Computed values

Pd2CuGa6 (P-3m1) by r2SCAN => bulk modulus B0 105 GPa
PtPdTe4 (P21/c, No. 14) by rVV10 => bulk modulus B0 78 GPa
LiLuSeS (P1, No. 1) by PBEsol => bulk modulus B0 51 GPa
Ni2HfAl (P63/mmc) by r2SCAN => bulk modulus B0 169 GPa
Be3Mn4Si3O12S (P-43n) by HSE06 => bulk modulus B0 122 GPa [measured: bulk modulus = 111 GPa (helvite, single crystal, single-crystal compression)]
LaMg5Zn2 (Immm, No. 71) by r2SCAN => bulk modulus B0 47 GPa
Ti3Mo13 (C2/m, No. 12) by r2SCAN+rVV10 => bulk modulus B0 245 GPa
Ga6MoO12 (R-3, No. 148) by r2SCAN => bulk modulus B0 223 GPa
MgAs2S4 (C2/m, No. 12) by r2SCAN+rVV10 => bulk modulus B0 27 GPa
Ba5SrMg6 (Immm) by r2SCAN => bulk modulus B0 17 GPa
SnCd5SeTe5 (Cm, No. 8) by PET-OMAD-S (machine-learned potential) => bulk modulus B0 51 GPa
Y2Pt3Al5 (Cmc21) by r2SCAN => bulk modulus B0 123 GPa
Mn4FeAl2O (P-3m1, No. 164) by SevenNet-l3i5 (machine-learned potential) (remark: doubtful: it relaxed to a cell whose proportions differ from the given one's by over 8%) => bulk modulus B0 156 GPa
Ba6Mg19In4 (P1, No. 1) by r2SCAN => bulk modulus B0 29 GPa
In3NAsSb (Cm, No. 8), ordered Cm structure with 67% unlike-atom pairs by SevenNet-0 (machine-learned potential) => bulk modulus B0 48 GPa
Sc5Zr2 (C2/c, No. 15) by r2SCAN => bulk modulus B0 66 GPa
KTlCdGeTe4 (I222, No. 23) by r2SCAN+rVV10 => bulk modulus B0 25 GPa
ScZrMo4 (F-43m, No. 216) by HSE06 => bulk modulus B0 191 GPa
MnPtS4 (C2/m) by r2SCAN+rVV10 => bulk modulus B0 41 GPa
VMo (Pm-3m, No. 221) by r2SCAN => bulk modulus B0 239 GPa
MgZr3Co8 (R3m, No. 160) by r2SCAN => bulk modulus B0 151 GPa
InSbTe3 (R3m, No. 160) by r2SCAN+rVV10 => bulk modulus B0 31 GPa
ZrNbO4F (P2221, No. 17) by r2SCAN => bulk modulus B0 153 GPa
LiCa3RuO6 (R-3c) by r2SCAN => bulk modulus B0 114 GPa
BaNi8As4 (I4/m, No. 87) by r2SCAN => bulk modulus B0 129 GPa
Mg3Hf2ZrN6 (C2/m, No. 12) by r2SCAN => bulk modulus B0 194 GPa
Ac2Sn2O7 (Fd-3m, No. 227) by r2SCAN => bulk modulus B0 163 GPa
CoNi4Zn5 (P4/mmm, No. 123) by r2SCAN => bulk modulus B0 164 GPa
pyrochlore iridate Y2Ir2O7, non-spin-polarized by r2SCAN => bulk modulus B0 218 GPa
RuBe2 (P63/mmc) by r2SCAN => bulk modulus B0 209 GPa
B6As3PSb2 (P1, No. 1) by PBEsol => bulk modulus B0 131 GPa
K7LaIrTa7O24 (F222, No. 22) by r2SCAN => bulk modulus B0 198 GPa